Simulation summary

Calculations on NiGeO3 [R3c] with DFT (LDA) (remark: not the ground state) yield a total spin moment of 2.0 μB/formula unit.

Calculations on rhombohedral Co1 Fe1 O3 [R3c] with DFT-PBE yield a total spin moment of 0.00 μB/formula unit.